Calculated properties

1. TaIrSe4 [#8]: r2SCAN and r2SCAN+rVV10 highest polar longitudinal frequency 290 cm-1
2. Bi3InO6 [R-3]: DFT (r2SCAN) highest polar longitudinal frequency 607 cm-1
3. ErCrTeO6 [#163]: r2SCAN+U and HSE06 highest polar longitudinal frequency 750 cm-1
4. Ca2WN3 [#2]: DFT (r2SCAN) highest polar longitudinal frequency 945 cm-1
5. AlCr5Se8 [F-43m]: r2SCAN and HSE06 highest polar longitudinal frequency 335 cm-1
6. RbAuSe [Cmcm]: r2SCAN and r2SCAN+rVV10 highest polar longitudinal frequency 243 cm-1
7. Al2TiO5 [#36]: DFT (r2SCAN) highest polar longitudinal frequency 943 cm-1